delafossite PdCoO2 (R-3m), +3.6% shear strain between [11-20] and [0001] by PBEsol → λ 0.053, electron mean free path λ (300 K) 46.86 nm
Zn₂CuAg (Pmm2, No. 25) by r2SCAN → λ 0.375, electron mean free path λ (300 K) 15.45 nm